Calculated properties

B20 OsSi by PBEsol, on the structure from r²SCAN, of the electrons alone, at long wavelengths → refractive index n (PBEsol) 4.929, birefringence Δn calculated with PBEsol 0.000